At the DFT-r2SCAN level, the nickel indium silicide Ni6InSi (space group P4/mmm) shows a D(E_F) of 0.49 per eV per atom.